Computed values

Th$_2$C$_2$Se (C2/c, no. 15) was studied in r2SCAN, where its ΔH$_f$ equals -1.11 eV atom⁻¹.
Within r2SCAN+rVV10, Cs$_3$H$_2$I (P$\bar{3}$m1, no. 164) is found to have a V/N of 38.7 Å^3/atom.